DFT results

Calculations on Al3Rh (0001) (P63/mmc) (15.5 Å film) with r2SCAN yield a N(E) within ~0.2 eV of E_F of 0.444 states/eV per atom.

Calculations on B2Co2MnNi (Fmm2) (+0.75% shear strain between [001] and [100]) with AM05 yield a N(E) within ~0.2 eV of E_F of 0.994 states/eV per atom, a spin polarization around the Fermi energy of -38.34 % and a largest on-site spin moment of 2.446 μ_B.

With vdW-DF, we obtain for Ga5NiTaTi (P4/mmm) a N(E) within ~0.2 eV of E_F of 0.772 states/eV per atom, a spin polarization around the Fermi energy of -3.01 % and a largest on-site spin moment of 0.255 μ_B.

Calculations on 4H-Ag (+2.4% uniaxial strain along [11-20]) with HSE06 yield a N(E) within ~0.2 eV of E_F of 0.239 states/eV per atom, an average band velocity magnitude at E_F of 14.79 10⁵ m/s, a strain energy E_s of 1.907 meV per atom and an applied uniaxial stress (σ > 0 for tension) of 1.292 GPa.

Calculations on SrPt6B2 (P6/mmm) with HSE12s yield a N(E) within ~0.2 eV of E_F of 0.202 states/eV per atom.

Calculations on FeRh2Ta (P4/mmm) with BEEF-vdW yield a N(E) within ~0.2 eV of E_F of 0.748 states/eV per atom, an average band velocity magnitude at E_F of 3.622 10⁵ m/s, a spin polarization around the Fermi energy of -41.60 % and a largest on-site spin moment of 2.525 μ_B.

Calculations on AuMgSi2Sr (I-4m2) with PBEsol yield a N(E) within ~0.2 eV of E_F of 0.238 states/eV per atom, a Voigt–Reuss–Hill shear modulus of 51.46 GPa, an E_VRH of 125.8 GPa, a C11 of 134.6 GPa, a C12 of 36.53 GPa and a C13 of 47.46 GPa.

With OFR2, we obtain for CSb2Sc2Y2 (I4/mmm) a N(E) within ~0.2 eV of E_F of 0.934 states/eV per atom.

With PBEsol, we obtain for RuTi3 (010) (Immm) (8.9 Å film) a N(E) within ~0.2 eV of E_F of 1.197 states/eV per atom.

With MS2, we obtain for MgYPdRh (F-43m) (on the lattice of MgYPdAg) a N(E) within ~0.2 eV of E_F of 0.498 states/eV per atom and an average band velocity magnitude at E_F of 4.503 10⁵ m/s.

Calculations on Na4In2PSb (Amm2) (on the lattice of Na4Ag2PSb) with r2SCAN yield a N(E) within ~0.2 eV of E_F of 0.482 states/eV per atom.

With HSE06, we obtain for In3Ta (I4/mmm) a N(E) within ~0.2 eV of E_F of 0.149 states/eV per atom, a Voigt–Reuss–Hill shear modulus of 58.44 GPa, an E_VRH of 148.4 GPa, a C11 of 177.7 GPa, a C12 of 91.53 GPa and a C13 of 58.26 GPa.

Calculations on the (100) surface of SrRuSi3 (I4mm) (6.3 Å film) with PBEsol yield a N(E) within ~0.2 eV of E_F of 0.580 states/eV per atom.

With HISS+SOC, we obtain for IrPtSi (P4/nmm) (on the lattice of PtNiSi) a N(E) within ~0.2 eV of E_F of 0.296 states/eV per atom.

With WC, we obtain for CGeSi4Sn2 (Pm) a N(E) within ~0.2 eV of E_F of 0.115 states/eV per atom.

With PBEsol, we obtain for In2Ga3N3Sb2 (R3m) (remark: doubtful) a N(E) within ~0.2 eV of E_F of 0.212 states/eV per atom.

With r2SCAN+SOC, we obtain for FeCuN (P4/nmm) (at 12 GPa) a N(E) within ~0.2 eV of E_F of 0.509 states/eV per atom, a largest on-site spin moment of 3.082 μ_B and a magnitude of the largest atomic orbital magnetic moment of 0.023 μ_B.

With optB88-vdW, we obtain for Cu3SbTe4 (I-42m) a N(E) within ~0.2 eV of E_F of 0.369 states/eV per atom.

Calculations on Cu3Ga2Pd4 (P-3m1) with LDA yield a N(E) within ~0.2 eV of E_F of 0.237 states/eV per atom.

Calculations on a (001) slab of Co2Sc3Zr2 (about 15 Å thick (on the ordered crystal's own axes), with Y for the outermost Sc) with LDA+SOC yield a N(E) within ~0.2 eV of E_F of 1.284 states/eV per atom.

With HSE06, we obtain for AsTeZn (Pmn21) (on the lattice of CoAsTe) a N(E) within ~0.2 eV of E_F of 0.347 states/eV per atom.

With HSE12s, we obtain for the (100) surface of Sr3Al2Sn2 (Immm) (11.1 Å film) a N(E) within ~0.2 eV of E_F of 0.638 states/eV per atom.

Calculations on In5NiPd4 (110) (P4/mmm) (9.1 Å film) with LDA yield a N(E) within ~0.2 eV of E_F of 0.403 states/eV per atom.

Calculations on Mo2TaTi2 (0001) (R-3m) (13.9 Å film) with LDA yield a N(E) within ~0.2 eV of E_F of 1.158 states/eV per atom.

With rev-vdW-DF2, we obtain for Mo3Nb4Pt (Pmmm) (+4.5% biaxial strain in the (001) plane) a N(E) within ~0.2 eV of E_F of 0.741 states/eV per atom, a strain energy E_s of 58.63 meV per atom and a mean in-plane stress σ_∥ (positive = tensile) of 11.98 GPa.

With HSE06, we obtain for Co2RhTi (P4/mmm) (remark: doubtful: a missing or small moment may come from starting with too little spin, or none) a N(E) within ~0.2 eV of E_F of 0.476 states/eV per atom and an average band velocity magnitude at E_F of 5.381 10⁵ m/s.

With r2SCAN, we obtain for Ba2Au3 (R-3m) a N(E) within ~0.2 eV of E_F of 0.517 states/eV per atom.

With r2SCAN, we obtain for Zr2Si3Ge (Amm2) (on the lattice of W2Si3Ge) a N(E) within ~0.2 eV of E_F of 0.501 states/eV per atom.

With WC, we obtain for B4Ti3 (Immm) a N(E) within ~0.2 eV of E_F of 0.352 states/eV per atom.

Calculations on F2Rb (I4/mmm) with LDA yield a N(E) within ~0.2 eV of E_F of 1.369 states/eV per atom and an average band velocity magnitude at E_F of 1.262 10⁵ m/s.

With r2SCAN, we obtain for Co2La6Ni (11-20) (P-31m) (10.3 Å film) a N(E) within ~0.2 eV of E_F of 0.921 states/eV per atom.

Calculations on MoNb4 (I4/m) (-1% biaxial strain in the (001) plane) with PBEsol yield a N(E) within ~0.2 eV of E_F of 1.107 states/eV per atom, a strain energy E_s of 2.490 meV per atom and a mean in-plane stress σ_∥ (positive = tensile) of -2.682 GPa.